Computed values

r²SCAN gives orthorhombic CaNiGa4 [Cmcm] an incompressibility of 77 GPa.